First-principles data

## Mg₃SeTe₂ (Cmc2₁, orthorhombic)
an independent-particle absorption spectrum (r2SCAN, shifted to HSE06's gap) results
calculated absorption onset offset E_onset − Eg: 0.06 eV
birefringence at 589 nm: 0.026
RI at 589 nm: 2.35